Computed values

PBEsol predicts that Sr₂Au₃Bi(201̄) surface in P2₁/m has a vacuum work function of 3.0 eV.
r²SCAN gives the (110) surface of NdP5 in P21/m (ending in half a plane of P over P and P) a vacuum work function of 4.9 eV.